Calculations on Ag3TlGa2Se6 in I-4, tetragonal with r2SCAN yield a unit cell volume of 1263 Å³ and a number of atoms in the cell of 48.
With r2SCAN, we obtain for wurtz-stannite MgCu2SiSe4 a unit cell volume (16 atoms) of 351.2 Å³.
Calculations on Y3U2Ru4 in C2/m with r2SCAN yield a unit cell volume (Z = 2) of 398.3 Å³.
With MACE-MPA-0 (machine-learned potential), we obtain for L10 NbIr a unit cell volume of 32.44 Å³, a number of formula units Z of 1 and a volume per atom of 16.22 Å³.